With DFT-r2SCAN, we obtain for Ta2NiRh5 [Pbam] a sizes of spin moments (with spin-orbit coupling, Ni) of 0.14 μB and a net spin moment (with spin-orbit coupling) of 0.25 μB per formula unit.

With DFT-r2SCAN, we obtain for HfTiCAs [P63mc] a colour CIELAB (L*) of 72, a colour CIELAB (a*) of -2, a colour CIELAB (b*) of 1 and a colour CIELAB (C*) of 2.

With DFT-r2SCAN, we obtain for the (10-14) YPaC2 surface [R-3m] a work function of 3.05 eV.

Calculations on YSc3Fe [Pm-3m] with DFT-r2SCAN yield a mean Bader basin volume (Y) of 27.2 Å³, a mean Bader basin volume (Sc) of 16.4 Å³ and a mean Bader basin volume (Fe) of 44.3 Å³.